Q: What does r2SCAN+D4 give for S2O7I3Cl3 (space group P1)?
A: The unit cell volume is 342.0 Å³ and the number of formula units Z is 1.

Q: What does PET-OMat-S (machine-learned potential) give for CsY2Br7 (space group Cmmm)?
A: The unit cell volume (Z = 2) is 743.4 Å³ and the volume per atom is 37.17 Å³.

Task: estimate the MS0 result for Ti4MoCo3 (space group P4/mmm).
Answer: unit cell volume (Z = 1) 108.7 Å³

Q: What does r²SCAN give for LiOsPt (space group P3m1)?
A: The unit cell volume (12 atoms) is 166.4 Å³ and the volume per atom is 13.87 Å³.

Q: What does BEEF-vdW give for Sn2P2Se6 (space group P21/c)?
A: The unit cell volume is 560.6 Å³ and the number of formula units Z is 2.

Task: estimate the SOGGA result for TaRu5Si4 (space group P4/mmm).
Answer: unit cell volume (Z = 1) 128.1 Å³

Task: estimate the GGA-PBE result for ZrTaAl4 (space group Imma).
Answer: unit cell volume 411.3 Å³, number of formula units Z 4 and volume per atom 17.14 Å³

Q: What does r2SCAN+U give for Tb3Fe5O12 (space group Ia-3d)?
A: The unit cell volume is 1914 Å³ and the number of formula units Z is 8.

Task: estimate the MACE-MPA-0 (machine-learned potential) result for CoNi2Si4 (space group R-3m).
Answer: unit cell volume (hexagonal axes) 273.6 Å³ and number of atoms in the cell 21

Task: estimate the r²SCAN result for Nd6CO7 (space group P312).
Answer: unit cell volume 245.6 Å³ and number of formula units Z 1

Q: What does r2SCAN+rVV10 give for Mg2AlTaO6 (space group R3)?
A: The unit cell volume (hexagonal axes) is 303.9 Å³ and the number of formula units Z is 3.

Q: What does PBE+D3(BJ) give for HfTiS2Se2 (space group Cm)?
A: The unit cell volume is 254.4 Å³, the number of formula units Z is 2 and the volume per atom is 21.20 Å³.

Task: estimate the GGA-PBEsol result for BaSrZrSnO6 (space group Pmmm).
Answer: unit cell volume 140.4 Å³ and number of formula units Z 1

Task: estimate the GGA-PBEsol result for ZrRu2Ge2 (space group I4/mmm).
Answer: unit cell volume (10 atoms) 163.6 Å³

Task: estimate the r²SCAN result for CaHfSb2 (space group R3m).
Answer: unit cell volume (hexagonal axes, Z = 3) 340.9 Å³

Q: What does GGA-PBEsol give for Fe3Ni4Pd (space group Cmmm)?
A: The unit cell volume is 180.8 Å³, the number of atoms in the cell is 16 and the volume per atom is 11.30 Å³.